Simulation summary

Q: What does r2SCAN with HSE06 band edges give for a H interstitial defect in WSrO4 (space group P4/nbm)?
A: The transition level above valence band (+1/-1) is 4.05 eV and the transition level below conduction band (+1/-1) is 1.29 eV.

Task: estimate the SevenNet-l3i5 (machine-learned potential) result for Ca4N2ClI (space group R-3m) (+1.2% biaxial strain in the (11-20) plane).
Answer: lowest optical phonon at the zone centre (negative if imaginary) 50.11 cm⁻¹